DFT results

rhombohedral AlZn₃Li₂ (space group R3̄m)
functional: vdW-DF-cx
unit cell volume (hexagonal axes, 18 atoms): 286.5 Å³

monoclinic CuInO (space group P2₁/m)
functional: DFT (PBEsol)
unit cell volume (12 atoms): 198.0 Å³
volume per atom: 16.50 Å³

monoclinic AuRbI₃ (space group C2/m)
functional: HSEsol
unit cell volume: 806.4 Å³
number of atoms in the cell: 20
volume per atom: 40.32 Å³

trigonal PdNi₅ (space group P3̄m1)
functional: MACE-MPA-0 (machine-learned potential)
unit cell volume: 141.8 Å³
number of atoms in the cell: 12

monoclinic MoTaMg₂O₆ (space group P2₁/m)
functional: r²SCAN+U
unit cell volume (20 atoms): 218.2 Å³

cubic CdDy (space group Pm3̄m)
functional: r2SCAN meta-GGA
unit cell volume: 51.46 Å³
number of atoms in the cell: 2

orthorhombic ZrSi₃O₈ (space group Fmm2)
functional: r2SCAN meta-GGA
unit cell volume (Z = 4): 982.5 Å³

monoclinic C₁₆H₁₇NSi (space group P2₁/m)
functional: r²SCAN+rVV10
unit cell volume: 649.6 Å³
number of formula units Z: 2